Calculated properties

Ca2CrO4Cl (Pbcm); r2SCAN+U; bulk modulus: 64 GPa